DFT results

compound, symmetry, system, theory, thermopower S with 1e+18 carriers/cm³ at 300 K [μV K⁻¹], thermopower S with 1e+19 carriers/cm³ at 300 K [μV K⁻¹], thermopower S with 1e+20 carriers/cm³ at 300 K [μV K⁻¹], thermopower S with 1e+21 carriers/cm³ at 300 K [μV K⁻¹]
HfOS, P213, holes, r2SCAN+SOC, 548, 352, 168, 59